We ran PBEsol on SnTiBa$_2$O$_6$ (P4/mmm) and found that its unit cell volume is 133.3 Å³ and its number of atoms in the cell is 10. When Ga$_2$In$_4$P$_3$As$_3$ (P3m1) is calculated with SCAN, the unit-cell volume (12 atoms) is 300.5 Å³. When PbBa$_3$Cl$_4$F$_4$ (P4mm) is calculated with r2SCAN, the volume of the unit cell (Z = 1) is 271.7 Å³. When Ni$_2$LaBaO$_6$ (P4/mmm) is calculated with r2SCAN, the unit cell volume is 114.0 Å³, the number of formula units Z is 1 and the volume per atom is 11.40 Å³. When BiTaO4 (Cmmm) is calculated with PBE, the cell volume V (Z = 2) is 174.5 Å³. We ran HSE12s on MgMnIr2 (R-3m) and found that its unit-cell volume (hexagonal axes) is 173.4 Å³ and its number of formula units Z is 3. We ran r2SCAN on AgPd$_2$Sc$_2$ (P4/mbm) and found that its cell volume V (10 atoms) is 184.1 Å³. We ran PBEsol on NaLaSSe (R3m) and found that its conventional cell volume (hexagonal axes) is 314.2 Å³ and its number of atoms in the cell is 12. We ran PBEsol on Sc$_2$GaBN$_4$ (Pm) and found that its volume of the unit cell is 82.46 Å³ and its number of formula units Z is 1. We ran PBEsol on BaHfS3 (P4mm) and found that its conventional cell volume is 120.6 Å³ and its number of atoms in the cell is 5. We ran r²SCAN+rVV10 on Ga$_2$PtBr$_8$ (C2/m) and found that its volume of the unit cell (Z = 2) is 685.7 Å³. When CuIr (I4$_1$/amd) is calculated with PBEsol, the volume of the conventional unit cell is 102.6 Å³ and the number of atoms in the cell is 8. We ran PBEsol on ZnHg$_5$MgTe$_7$ (R3m) and found that its unit-cell volume (hexagonal axes, 42 atoms) is 1402 Å³. We ran PBEsol on CoPtIrTi (Pmmm) and found that its volume of the unit cell (4 atoms) is 53.21 Å³. We ran PET-OMat-S (machine-learned potential) on CrB-type CaSi (Cmcm) and found that its volume of the conventional unit cell is 190.3 Å³ and its number of formula units Z is 4. When Nb$_2$LaRbO$_7$ (Imma) is calculated with r²SCAN+rVV10, the unit-cell volume (44 atoms) is 662.2 Å³ and the volume per atom is 15.05 Å³. When RhCu$_2$O$_2$F (C2/m) is calculated with r2SCAN, the unit-cell volume (Z = 4) is 292.8 Å³. When Ni$_2$Au$_3$Sr (P6/mmm) is calculated with HSE06, the unit-cell volume is 112.4 Å³, the number of atoms in the cell is 6 and the volume per atom is 18.73 Å³. We ran r2SCAN on Cu (Fm-3m) and found that its conventional cell volume is 45.95 Å³ and its number of atoms in the cell is 4. When Mn$_2$SSe (P-6m2) is calculated with PET-OMat-S (machine-learned potential), the conventional cell volume (4 atoms) is 65.63 Å³. We ran PBEsol on BiRuSb (P2$_1$/c) and found that its volume of the conventional unit cell is 266.7 Å³, its number of atoms in the cell is 12 and its volume per atom is 22.23 Å³. We ran PBEsol on orthorhombic Pb4SSeTe2 (Cmmm) and found that its conventional cell volume is 486.8 Å³ and its number of formula units Z is 2. We ran r2SCAN on MnMoAs$_2$ (Pmn2$_1$) and found that its cell volume V (Z = 2) is 128.9 Å³. We ran r2SCAN on ZnBeSe$_2$O$_8$ (P-4) and found that its volume of the unit cell (Z = 1) is 174.7 Å³ and its volume per atom is 14.56 Å³.